Simulation summary

r2SCAN+rVV10 gives Sm(SeO4)(OH) (P-1) a volume of the unit cell (16 atoms) of 219.5 Å³ and a volume per atom of 13.72 Å³.